{"compound": "aluminum-oxygen glass (40 at.% Al and 60 at.% O)", "system": "Sr on the Al site", "method": "HSE06 hybrid DFT", "remark": "this method failed its lab check; a learned potential made the glass", "standard deviation of the (0/-1) trap level above EV among sites [eV]": 0.21}
{"compound": "tin-oxygen glass (33.3 at.% Sn and 66.7 at.% O)", "system": "Si on the Sn site", "method": "HSE06 hybrid DFT", "remark": "this method failed its lab check; a learned potential made the glass; only 2 of 6 sites gave a value", "standard deviation of the (0/-2) trap level above EV among sites [eV]": 0.20}
{"compound": "tantalum-oxygen glass (28.6 at.% Ta and 71.4 at.% O)", "system": "Pt on the Ta site", "method": "HSE06 hybrid DFT", "remark": "this method failed its lab check; a learned potential made the glass", "standard deviation of the (0/-1) trap level above EV among sites [eV]": 0.12, "standard deviation of the (-1/-2) trap level above EV among sites [eV]": 0.31, "standard deviation of the (-2/-3) trap level above EV among sites [eV]": 0.41, "standard deviation of the (-3/-4) trap level above EV among sites [eV]": 0.46, "standard deviation of the (-1/-3) trap level above EV among sites [eV]": 0.23}
{"compound": "zirconium-oxygen glass (33.3 at.% Zr and 66.7 at.% O)", "system": "P on the O site", "method": "HSE06 hybrid DFT", "remark": "this method failed its lab check; a learned potential made the glass", "standard deviation of the (+1/0) trap level above EV among sites [eV]": 0.36, "standard deviation of the (0/-1) trap level above EV among sites [eV]": 0.21, "standard deviation of the (+1/-1) trap level above EV among sites [eV]": 0.27}
{"compound": "amorphous La2O3", "system": "P on La's site", "method": "HSE06 hybrid DFT", "remark": "this method failed its lab check; a learned potential made the glass", "standard deviation of the (+2/0) trap level above EV among sites [eV]": 0.17}
{"compound": "silicon-nitrogen-oxygen glass (36.4 at.% Si, 18.2 at.% N and 45.5 at.% O)", "system": "holes trapped by the film itself", "method": "HSE06 hybrid DFT", "remark": "this method failed its lab check in oxides; a learned potential made the glass; HSE06 spreads holes too much in silica", "standard deviation of the (+1/0) trap level above EV among sites [eV]": 0.18}
{"compound": "hafnium-silicon-oxygen glass (16.7 at.% Hf, 16.7 at.% Si and 66.7 at.% O)", "system": "Cu interstitial defect", "method": "HSE06 hybrid DFT", "remark": "this method failed its lab check; a learned potential made the glass; the carrier often lies away from the defect", "standard deviation of the (+3/+2) trap level above EV among sites [eV]": 0.12}
{"compound": "strontium-titanium-oxygen glass (20 at.% Sr, 20 at.% Ti and 60 at.% O)", "system": "Ge on the Ti site", "method": "HSE06 hybrid DFT", "remark": "this method failed its lab check; a learned potential made the glass", "standard deviation of the (0/-2) trap level above EV among sites [eV]": 0.15}